## TiRuFeAl in F-43m, (110) surface, 8.4 Å film
r²SCAN results
remark: doubtful
work function: 4.60 eV

## (1 0 0)-oriented cubic Nb₃Te surface in Pm3̄n, Nb termination above Nb₂Te
r²SCAN results
work function: 3.70 eV

## (1 0 2)-oriented tetragonal CePdGa₆ surface in P4/mmm, Ga termination above Ga and Ga
r²SCAN results
work function: 4.37 eV

## MgScNi in P4/mmm, (110) surface, 9.0 Å film
TASK results
work function: 3.31 eV

## (0 1 1)-oriented orthorhombic Co₁₃Ga₃ surface in Amm2, Co₃Ga termination above 4 Co
r²SCAN results
work function: 4.37 eV

## HfTaC2 in R-3m, (10-14) surface
r²SCAN results
work function: 3.46 eV

## monoclinic TaMo₂S₆ in Cm, two-dimensional structure, 1 layer
HSE06+D3(BJ) results
work function: 6.06 eV

## Sc2Ni2Si in Immm, (100) surface, 5.8 Å film
HSE06 results
work function: 4.00 eV

## TmPtAl in Pnma, (101) surface, ending in TmPt over Tm
r²SCAN results
work function: 3.28 eV

## (1 0 1)-oriented tetragonal Zr₃Pd₄Bi₂Sb₂ surface in I4̄2m, Bi termination above Pd
r²SCAN results
work function: 4.30 eV

## (0001)-oriented hexagonal zirconium digermanide surface in P6₂22
r²SCAN results
work function: 3.52 eV

## (1 0 1)-oriented C54-titanium disilicide surface
r²SCAN results
work function: 4.95 eV
measured: TiSi2 (Fddd): work function = 3.95 eV

## LaAgPb in P63mc, (11-20) surface, 9.7 Å film
SOGGA results
work function: 3.44 eV

## (0001)-oriented trigonal Ni₉Sn surface in P3̄m1
r²SCAN results
work function: 4.64 eV

## (0 1 5)-oriented orthorhombic Ni₂Pt₇ surface in Immm
r²SCAN results
work function: 5.22 eV

## (112̄0)-oriented rhombohedral Hf₂S₃ surface in R3̄, 9.1 Å film
HISS results
work function: 4.50 eV